DFT results

Ag2CdGeTe2Se2 (C2), temperature: 300 by HSE06 hybrid DFT => κ_L,c (300 K, BTE, HSE06) 1.04 W/m-K
K3CuO3 (P-1), temperature: 300 by HSE06 hybrid DFT => κ_L,c (300 K, BTE, HSE06) 1.48 W/m-K